Computed values

Calculations on Ta2NbCr in P4/mmm with DFT-r2SCAN yield a cell volume V (4 atoms) of 65.64 Å³.
Calculations on double perovskite Ca$_2$LaO$_6$Ta with MACE-MPA-0 (machine-learned potential) yield a unit-cell volume of 286.3 Å³, a number of atoms in the cell of 20 and a volume per atom of 14.32 Å³.
With rMS-RPBEl, we obtain for Ti3AuIn2 in P4/mmm a cell volume V (Z = 1) of 109.8 Å³ and a volume per atom of 18.30 Å³.
With DFT-PBEsol, we obtain for tetragonal AuCuZn$_2$ in P4/mmm a unit cell volume (Z = 1) of 55.36 Å³ and a volume per atom of 13.84 Å³.
Calculations on B4 magnesium oxide with PET-OMAD-S (machine-learned potential) yield a volume of the conventional unit cell of 47.59 Å³, a number of atoms in the cell of 4 and a volume per atom of 11.90 Å³.
With SevenNet-l3i5 (machine-learned potential), we obtain for orthorhombic Si$_2$TiZr in Pmn2$_1$ a unit cell volume of 131.8 Å³, a number of formula units Z of 2 and a volume per atom of 16.47 Å³.
Calculations on hexagonal GeSc$_2$ in P6$_3$/mmc with SevenNet-l3i5 (machine-learned potential) yield a unit cell volume (6 atoms) of 117.6 Å³.
Calculations on cubic AgInTi in F$\bar{4}$3m with SG4 yield a unit cell volume of 244.4 Å³ and a number of atoms in the cell of 12.
Calculations on monoclinic BiLuO$_6$Sr$_2$ in C2/m with DFT-r2SCAN yield a volume of the conventional unit cell (20 atoms) of 291.3 Å³.
Calculations on trigonal Mg$_3$O$_{14}$Zn$_{11}$ in P3 with r2SCAN+rVV10 yield a cell volume of 327.9 Å³ and a number of atoms in the cell of 28.
Calculations on Ca2V2Ni11Pd in I4/mmm with DFT-r2SCAN yield a conventional cell volume (Z = 2) of 403.0 Å³.
With r2SCAN+rVV10, we obtain for monoclinic Mo$_3$S$_4$Te$_2$ in Cm a unit-cell volume (Z = 2) of 368.4 Å³.
Calculations on monoclinic Hf$_2$In$_2$O$_7$ in C2/m with DFT-PBE yield a cell volume V (22 atoms) of 341.6 Å³ and a volume per atom of 15.53 Å³.
Calculations on triclinic Sb(CH$_3$)(N$_3$)$_2$ in P$\bar{1}$ with r2SCAN+rVV10 yield a unit cell volume of 274.3 Å³ and a number of atoms in the cell of 22.
With DFT-PBEsol, we obtain for hexagonal BrFr$_6$IO$_2$ in P$\bar{6}$m2 a conventional cell volume of 399.4 Å³ and a number of formula units Z of 1.
With r2SCAN+rVV10, we obtain for trigonal AuRhSn$_2$ in P$\bar{3}$m1 a unit-cell volume (4 atoms) of 81.47 Å³ and a volume per atom of 20.37 Å³.
With DFT-r2SCAN, we obtain for Li3Cu3V2O8 in C2/c a unit cell volume of 714.9 Å³ and a number of atoms in the cell of 64.
With DFT-PBEsol, we obtain for tetragonal Ga$_5$La$_2$Zn$_3$ in P$\bar{4}$m2 a unit cell volume of 190.5 Å³, a number of atoms in the cell of 10 and a volume per atom of 19.05 Å³.
With DFT-r2SCAN, we obtain for monoclinic Al$_3$Ga$_2$O$_8$ in C2/m a unit cell volume of 253.3 Å³ and a number of atoms in the cell of 26.
With AM05, we obtain for wurtzite cadmium telluride in P6$_3$mc a volume of the unit cell of 140.8 Å³ and a number of atoms in the cell of 4.
Calculations on rhombohedral ClFILa in R3m with HSE06+D3(BJ) yield a unit-cell volume (hexagonal axes) of 316.7 Å³, a number of atoms in the cell of 12 and a volume per atom of 26.39 Å³.
Calculations on cubic Pd$_3$Rh in Pm$\bar{3}$m with DFT-PBE yield a unit-cell volume (Z = 1) of 59.92 Å³ and a volume per atom of 14.98 Å³.
With r2SCAN+D3(BJ), we obtain for orthorhombic silicon disulfide a unit cell volume (Z = 4) of 289.6 Å³.
With optB88-vdW, we obtain for trigonal CuInPd$_2$ in P3m1 a unit cell volume of 65.47 Å³, a number of formula units Z of 1 and a volume per atom of 16.37 Å³.
With DFT-PBEsol, we obtain for Ti3CuAu2 in Pmma a conventional cell volume of 184.7 Å³ and a number of formula units Z of 2.
With DFT-r2SCAN, we obtain for Sr2Mg15Ag2 in R-3m a volume of the conventional unit cell (hexagonal axes, Z = 3) of 1410 Å³.
With r2SCAN+U, we obtain for rhombohedral Mg$_2$NbO$_6$V in R3 a cell volume V (hexagonal axes, Z = 3) of 317.1 Å³ and a volume per atom of 10.57 Å³.
With DFT-PBEsol, we obtain for orthorhombic BeCuHgTe$_3$ in Imm2 a unit-cell volume of 316.9 Å³ and a number of atoms in the cell of 12.
With DFT-r2SCAN, we obtain for NaLiH2 in R-3m a unit cell volume (hexagonal axes, 12 atoms) of 131.0 Å³ and a volume per atom of 10.92 Å³.
With DFT (LDA), we obtain for monoclinic As$_4$BaMg$_2$Sr$_3$ in Cm a unit-cell volume (20 atoms) of 567.5 Å³.
Calculations on H6Si2C2O3 in C2 with r2SCAN+rVV10 yield a cell volume V of 571.0 Å³ and a number of formula units Z of 4.
With TPSS, we obtain for tetragonal BaP$_2$RhRu in I$\bar{4}$m2 a cell volume (10 atoms) of 197.6 Å³ and a volume per atom of 19.76 Å³.